Na2MnS2 (space group Ibam); PET-OMat-S (machine-learned potential) (remark: not the ground state); conventional cell volume: 442.7 Å³; number of atoms in the cell: 20; volume per atom: 22.14 Å³
tetragonal SrMoAsO2 (space group P4/mmm); PET-OMAD-S (machine-learned potential); volume of the unit cell (5 atoms): 80.70 Å³